Within PET-OMat-S (machine-learned potential), ScAl4As3Se3 (Pmm2) is found to have a unit cell volume (11 atoms) of 287.4 Å³.
Ti4Ir3 (P-1) was studied in r2SCAN meta-GGA, where its unit cell volume (Z = 2) equals 209.0 Å³ and its volume per atom equals 14.93 Å³.
Within r2SCAN meta-GGA, KSi3AsSe5 (Cm) is found to have a unit cell volume (20 atoms) of 610.4 Å³.
Within DFT (PBE), MnP-type ZrTe (Pnma) is found to have a volume of the unit cell of 197.9 Å³ and a number of formula units Z of 4.
MgBeSnPbAs4 (I-4) was studied in r2SCAN meta-GGA, where its volume of the unit cell (16 atoms) equals 407.6 Å³.
Cs2KNaOI2 (Immm) was studied in r2SCAN meta-GGA, where its cell volume V (14 atoms) equals 533.0 Å³.
LaPd2As2 (Fmmm) was studied in PET-OMat-S (machine-learned potential), where its conventional cell volume equals 398.4 Å³ and its number of formula units Z equals 4.
Within r2SCAN+rVV10, CsRuNb2S3 (Pm) is found to have a cell volume V (14 atoms) of 335.2 Å³.